Calculated properties

| formula | space group | system | functional | remark | result |
|---|---|---|---|---|---|
| Hf₅NiRu₄ | P4/mmm, No. 123 | (101) slab, film thickness 12.5 Å | HISS | doubtful: the cells may differ in a second way, such as a distortion that only some of them made, so their differences needn't come from the stated change | electronic DOS in a window of about ±0.2 eV centered on the Fermi energy 0.344 states/eV per atom |
| C7H7I2N | Pbcn | - | r2SCAN+rVV10 | - | ΔEf 0.02 eV per atom |
| KPtRbS₂ | Imm2, No. 44 | - | r2SCAN+rVV10 | - | ΔEf -1.10 eV per atom |
| Al₇Au₃Nd | R3̄c, No. 167 | - | r2SCAN meta-GGA | - | density of electronic states at εF 0.18 per eV per atom |
| InMo₆S₈ | R3̄, No. 148 | (101̄1) slab, S-terminated, with MoS beneath and, on the other side, In-terminated, with S beneath | r2SCAN meta-GGA | - | mean specific surface energy 0.41 J/m2; mean direction-averaged surface stress (tensile positive) -0.5 N/m |
| CsK3H4 | I4/mmm | +2.4% biaxial strain in the (001) plane, other dimensions held | TASK | - | theoretical lowest direct band-gap energy E_dir 5.348 eV |
| columbite-type zinc metavanadate | - | Ni_Zn center | r2SCAN with HSE06 band edges | - | E_ZPL (electron capture, initial charge +1) 2.47 eV; Franck–Condon shift for electron capture at charge +1 0.57 eV; ⟨ħω⟩ (e⁻ capture, initial q = +1) 83 meV; lower bound on the HR factor for electron capture at charge +1 6.9; classical energy barrier to non-radiative electron capture by the defect in charge state +1 1.60 eV; vertical emission energy for radiative electron capture by the +1 state 1.91 eV |
| Ca₆S₈Sc | Fm3̄m, No. 225 | - | r2SCAN meta-GGA | - | EFG Vzz (Ca) 0.60 ×10²¹ V/m²; Ca-site field-gradient asymmetry parameter 0.89; absolute value of eQV_zz/h at the calcium nucleus 0.594 MHz; highest NQR transition frequency for Ca 0.116 MHz; EFG Vzz (Sc) 0.00 ×10²¹ V/m² |
| FMn₅O₉ | P1, No. 1 | at 300 kelvin | r2SCAN+U+rVV10 | - | phonon thermal conductivity 36 W/(m K); monoisotopic lattice thermal conductivity 36 W/(m K); lattice thermal conductivity κL for 100 nm grains 20 W/(m K); phonon thermal diffusivity Dph 13 mm²/s; constant-volume volumetric heat capacity ρc_v 2.74 MJ/(m³ K); heat-capacity-weighted phonon–phonon linewidth in per cent of frequency 0.58 |
| B2 AuHo | - | - | r2SCAN meta-GGA | - | holmium 5d density of states at the Fermi energy per eV per holmium atom 0.57; gold 5d density of states at the Fermi energy per eV per gold atom 0.073 |
| BrNb₂₄Te₇ | Pmmm, No. 47 | pair in the middle configuration | DFT (PBEsol) | doubtful | pairwise interaction energy ΔE_int (positive = repulsive) -0.007 eV |
| SbOF | Pbca | - | r2SCAN+rVV10 | - | theoretical monolayer band gap 4.24 eV; theoretical monolayer band gap with spin-orbit coupling 4.21 eV |
| H₂HfTe | R3m, No. 160 | - | HSE06 hybrid DFT | - | theoretical energy band gap 0.81 eV |
| ordered Cs₀.₅Rb₀.₅Br | P4/mmm, No. 123 | - | r2SCAN+rVV10 | - | Cs–Br nearest-neighbor distance 3.53 angstrom; Rb–Br nearest-neighbor distance 3.53 angstrom |
| CrO₂ (chromium(IV) oxide) | I4/m, No. 87 | - | r2SCAN meta-GGA | - | lowest principal plasma energy 1.11 eV; middle principal plasma frequency normalised by the highest 0.73; solar absorptance αs (flat surface) 72 %; T_vis (daylight, 10 nm thick film) 89 %; LSPR quality factor −ε′/ε″ (λ = 633 nm) 0.00; R(633 nm) 6 % |
| Ti2MnRh2CuAl2 | P-4m2 | - | r2SCAN meta-GGA | - | average QTAIM atomic volume of Ti 9.3 Å^3; average QTAIM atomic volume of Mn 15.0 Å^3; average QTAIM atomic volume of Rh 22.6 Å^3; average QTAIM atomic volume of Cu 15.2 Å^3; average QTAIM atomic volume of Al 6.9 Å^3 |